First-principles data

compound & space group & theory & m_e* [mₑ] \\
\hline
Zn2Ge2P3Sb & C2 & HISS+SOC & 0.21 \\
KRbNa2ZrTe4 & P2, monoclinic & SG4 & 1.11 \\
TlMgPS4 & P21/m & DFT (r2SCAN) & 0.53 \\
Ba2CeCu2S5 & C2/m & DFT (r2SCAN) & 19.00 \\
TlGeBiI6 & P312, trigonal & DFT (PBEsol) & 0.36 \\
CsLiAs & C2/m, monoclinic & r2SCAN+rVV10 & 0.38 \\
Cs2Sr2SbP & P4mm, tetragonal & r2SCAN+rVV10 & 0.29 \\
Y2H2SOSe2 & Pm & mTASK & 1.30 \\